According to r2SCAN, the Zr-Ni-Pb-Bi compound Zr4Ni4Pb3Bi [P-43m] has a volume of the conventional unit cell of 238.7 Å³ and a number of formula units Z of 1.

According to PBE, the K-Fe-Bi compound K6FeBi5 [Pmmn] has a volume of the conventional unit cell (24 atoms) of 1009 Å³.

At the rev-vdW-DF2 level, WMoTe4 (tungsten molybdenum telluride) [P-6m2] shows a unit cell volume of 152.5 Å³ and a number of atoms in the cell of 6.

At the PET-OMat-S (machine-learned potential) level, YGeS [P4/nmm] shows a unit cell volume of 126.3 Å³ and a number of atoms in the cell of 6.